First-principles data

Formula	Symmetry	System	Theory	Mean hole mass by G0W0 [mₑ]
Hf2SnO6	Pbcn	start: r²SCAN, carriers: holes	G0W0 from r2SCAN, with spin-orbit coupling where it matters, averaged at 300 K, over all directions	2.12